[DFT (r2SCAN)] ErPd₂In in Fm-3m: interband ε2 at 0.5 eV = 60, interband ε2 at 0.75 eV = 41, interband ε2 at 1 eV = 34, interband ε2 at 1.25 eV = 18, interband ε2 at 1.5 eV = 8.7, interband ε2 at 2 eV = 4.3
[DFT (r2SCAN)] CsUO3Cl in P21/m: second-order elastic constant C11 = 50.3 GPa, second-order elastic constant C12 = 18.8 GPa, second-order elastic constant C13 = 11.6 GPa, second-order elastic constant C22 = 96.4 GPa, second-order elastic constant C23 = 9.1 GPa, second-order elastic constant C33 = 28.4 GPa
[DFT (r2SCAN)] Sc₈CoPt₂ in C2/m: magnetic polarization J = 0.005 T, DOS spin polarization at EF = -26 %
[DFT (r2SCAN)] Sr₂Pd₂Pt in Immm: N(EF) including spin-orbit coupling = 0.29 per eV per atom
[DFT (r2SCAN)] BaAg₃In₃ in Pmmn: mean atomic volume = 24.7 Å3/atom
[hybrid DFT (HSE06)] Mn6Sb2S9 in P-31m: calculated lowest direct bandgap = 2.30 eV
[DFT (r2SCAN)] Rb₃YF₆ in Fm-3m (remark: has imaginary modes): largest imaginary phonon frequency = -100 cm⁻¹, maximum phonon wavenumber = 505 cm⁻¹
[DFT (r2SCAN)] LiSc₃O₄ in I4/mmm, (105) slab: surface formation energy = 1.47 J m-2